First-principles data

Q: What does PET-OMAD-S (machine-learned potential) give for hexagonal WRu5 (P-62m)?
A: The lowest optical phonon at the zone centre (negative if imaginary) is 151.6 cm⁻¹.

Task: estimate the DFT-PBEsol result for cubic MgPd2Zn (Fm-3m).
Answer: lowest optical phonon at the zone centre (negative if imaginary) 132.4 cm⁻¹

Q: What does hybrid DFT (HSE06) give for orthorhombic Hf3BN2 (Immm) ((001) biaxial strain, ε = -2.25%)?
A: The lowest optical phonon at the zone centre (negative if imaginary) is 131.6 cm⁻¹.

Q: What does MACE-MPA-0 (machine-learned potential) give for trigonal RuIr6Ag3 (P3m1)?
A: The lowest optical phonon at the zone centre (negative if imaginary) is 17.80 cm⁻¹.

Task: estimate the DFT (r2SCAN) result for monoclinic Pt2Ge2TeS (P2_1) (under 5 GPa).
Answer: lowest optical phonon at the zone centre (negative if imaginary) 95.14 cm⁻¹

Task: estimate the DFT (LDA) result for trigonal Sn2S3 (P-3m1) (using the Sn2Se3 cell parameters).
Answer: lowest optical phonon at the zone centre (negative if imaginary) 50.64 cm⁻¹

Task: estimate the DFT (r2SCAN) result for hexagonal LaIrZn (P-6m2) (+0.8% [1-100] uniaxial strain).
Answer: lowest optical phonon at the zone centre (negative if imaginary) 60.97 cm⁻¹

Task: estimate the DFT (r2SCAN) result for orthorhombic RbNa2H3 (Immm) (using the CsNa2H3 cell parameters).
Answer: lowest optical phonon at the zone centre (negative if imaginary) 65.41 cm⁻¹, mean electronic relative permittivity 2.720 and long-wavelength refractive index (mean over directions) 1.649

Q: What does DFT (r2SCAN) give for orthorhombic Ag5Pt (Cmmm) (using the Rh5Pt cell parameters)?
A: The lowest optical phonon at the zone centre (negative if imaginary) is 136.9 cm⁻¹.

Task: estimate the hybrid DFT (HSE06) result for trigonal Cd2HgS2Te (P3m1).
Answer: lowest optical phonon at the zone centre (negative if imaginary) 22.89 cm⁻¹

Task: estimate the hybrid DFT (HSE06) result for tetragonal AgCuIn2Te4 (I-4) (under 3 GPa).
Answer: lowest optical phonon at the zone centre (negative if imaginary) 35.08 cm⁻¹

Task: estimate the DFT (r2SCAN) result for VPd2Au (P4/mmm) (+1.5% uniaxial strain along [100], other dimensions held).
Answer: lowest optical phonon at the zone centre (negative if imaginary) 67.19 cm⁻¹

Q: What does SG4 give for cubic MgZrIrTl (F-43m)?
A: The lowest optical phonon at the zone centre (negative if imaginary) is 119.3 cm⁻¹ and the birefringence (extraordinary less ordinary index) is 0.000.

Q: What does HSE06+D3 give for trigonal TiAs2O6F2 (P-3)?
A: The lowest optical phonon at the zone centre (negative if imaginary) is 91.75 cm⁻¹.

Task: estimate the DFT (r2SCAN) result for rhombohedral Cs4BeSb2 (R-3m) (using the Cs4BeAs2 cell parameters).
Answer: lowest optical phonon at the zone centre (negative if imaginary) 17.72 cm⁻¹, mean electronic relative permittivity 4.904 and long-wavelength refractive index (mean over directions) 2.214

Q: What does rVV10 give for PtSeTe (C2/m) (+0.75% shear strain between [010] and [001])?
A: The lowest optical phonon at the zone centre (negative if imaginary) is 70.08 cm⁻¹.